First-principles data

Crystal  Space group  System  Theory  Remark  Result
Ca3(BO3)2  R-3c  F on O's site, in the growth that favours it most  r2SCAN with HSE06 band edges  further charges may be stable  defect formation energy at mid-gap 0.95 eV
PtZnGa  #8  -  DFT-r2SCAN  -  resistivity × MFP, worst axis 11.9 ×10⁻¹⁶ Ω m²
bixbyite In2O3  Ia-3  Sn on In's site next to a vacancy of O  PBE0  -  (3+/1+) transition level above the valence band 2.51 eV
SrBi2O4(100) (C2/m) covered by LaOCl(001) (P4/nmm)  -  -  r2SCAN+rVV10 with HSE06 band edges  -  hole barrier from the film into the substrate -2.40 eV; electron barrier from the substrate into the film -0.34 eV
Mn2FeCoP2  #26  -  DFT-r2SCAN  -  total magnetic moment per atom 0.00 Bohr magnetons per atom
Na2Fe(AsO4)(CO3)  P21/m  -  DFT-HSE06  -  max abs(m) in Fe atomic spheres 4.04 μ_B
CuCdAl3Sb2Te3  #44  temperature: 300  Boltzmann equation in r2SCAN+rVV10  -  average lattice thermal conductivity at 300 K from the Boltzmann transport equation with r2SCAN 4.23 W/m-K; lowest directional κ_L at 300 K (r2SCAN+vdW) 2.23 W/m-K; r2SCAN+rVV10 anisotropy ratio (max/min) of the lattice thermal conductivity at 300 K 2.4; mean relative phonon linewidth at 300 K (dispersion-corrected r2SCAN) 1.5 %; fractional contribution of intermode tunnelling to κ_ph at T = 300 K from the phonon Boltzmann equation in r2SCAN 1.65 %
AuCu3-type LuPd3  -  -  DFT-r2SCAN  metallic, and in good metals electrons carry most of the heat  ratio of bulk to shear moduli (K/G) 2.61; v_l 4.27 km s⁻¹; transverse acoustic velocity 2.15 km s⁻¹; v_m 2.41 km s⁻¹; Debye temperature θ_D 281 K; glass limit of κ_lat 0.73 W/m-K